Calculated properties

crystal; symmetry; theory; result
V5Cr4; I4/mmm, tetragonal; SevenNet-0 (machine-learned potential); unit cell volume (Z = 2) 221.8 Å³
FeB-type TiSi; Pnma; PET-OMat-S (machine-learned potential); "unit cell volume (Z = 4) 119.6 Å³; volume per atom 14.95 Å³"
SnCdZn5O7; R3m, rhombohedral; GGA-PBEsol; unit cell volume (hexagonal axes, Z = 3) 550.8 Å³
PbLa2SeS3; Pnma, orthorhombic; GGA-PBEsol; unit cell volume (Z = 4) 713.2 Å³
YScSe2; R-3m; MS-B86bl; "unit cell volume (hexagonal axes) 268.1 Å³; number of atoms in the cell 12; volume per atom 22.34 Å³"
Pt3Ni3Sb2; P-4m2, tetragonal; GGA-PBEsol; unit cell volume (8 atoms) 116.4 Å³
CaTi2O4-type MgCr2O4; -; r2SCAN+D4; "unit cell volume 258.7 Å³; number of atoms in the cell 28"
LuGeBi; Cmcm, orthorhombic; GGA-PBEsol; "unit cell volume 284.6 Å³; number of atoms in the cell 12; volume per atom 23.72 Å³"